First-principles data

Mo8W2Sc in #12 / r2SCAN / optical reflectivity R at 450 nm 57 % / optical reflectivity R at 550 nm 60 % / optical reflectivity R at 633 nm 61 % / optical reflectivity R at 650 nm 62 %